Calculated properties

At the DFT-r2SCAN level, LaCu2Si2 (001) in No. 139 (a half-occupied layer of La termination above Si) shows an outer atoms move out from slab middle (La) of -0.30 Å. According to r2SCAN+rVV10, Pb2CdO2Cl2 (001) in No. 12 (Cl termination above Pb) has an outer atoms move out from slab middle (Cl) of -0.04 Å. At the DFT-r2SCAN level, the (0001) surface of Sc5Si3 in P63/mcm (ending in half a plane of Sc over Sc3Si3) shows an outer atoms move out from slab middle (Sc) of -0.12 Å. According to DFT-r2SCAN, phase III KNO3 (11-20) (O termination above KNO) has an outer atoms move out from slab middle (O) of -0.34 Å. According to DFT-r2SCAN, Al2TiO5 (010) in No. 36 (O termination above O and Ti) has an outer atoms move out from slab middle (O) of -0.61 Å. According to DFT-r2SCAN, Ag3F8 (10-1) in No. 14 (AgF3 termination above a half-occupied layer of F and Ag) has an outer atoms move out from slab middle (Ag) of -0.06 Å. At the DFT-r2SCAN level, the (0001) surface of Eu3Cu2Zn2P4 in P-3m1 (ending in Zn over P) shows an outer atoms move out from slab middle (Zn) of -0.21 Å. At the DFT-r2SCAN level, C15 CaPd2 (110) (a half-occupied layer of Pd termination above CaPd) shows an outer atoms move out from slab middle (Pd) of -0.17 Å. At the DFT-r2SCAN level, Sc2Ni2Sn (100) in No. 127 (Sc termination above Ni) shows an outer atoms move out from slab middle (Sc) of -0.17 Å. According to DFT-r2SCAN, Sc6Sb5Se (10-1) in No. 12 (Sc6Sb5Se termination above Sc6Sb5Se) has an outer atoms move out from slab middle (Sc) of -0.18 Å, an outer atoms move out from slab middle (Sb) of 0.18 Å and an outer atoms move out from slab middle (Se) of -0.06 Å. According to DFT-r2SCAN, Sr2CuTeO6 (100) in No. 87 (2 O termination above Sr2CuTeO2) has an outer atoms move out from slab middle (O) of -0.04 Å. According to r2SCAN+rVV10, rhombohedral Sb2Te3 (0001) in No. 166 (Te termination above Sb) has an outer atoms move out from slab middle (Te) of 0.00 Å. According to DFT-r2SCAN, the (100) surface of CoZn13 in C2/m (ending in Zn over 2 Zn) has an outer atoms move out from slab middle (Zn) of -0.26 Å. At the r2SCAN+rVV10 level, RbSb2 (20-1) in No. 12 (Sb termination above Sb and Rb) shows an outer atoms move out from slab middle (Sb) of -0.14 Å. At the DFT-r2SCAN level, SrIn3 (10-11) in No. 194 (2 In termination above Sr) shows an outer atoms move out from slab middle (In) of -0.25 Å. According to DFT-r2SCAN, Nb5Cu4Si4 (110) in No. 87 (Cu termination above NbCuSi) has an outer atoms move out from slab middle (Cu) of -0.24 Å.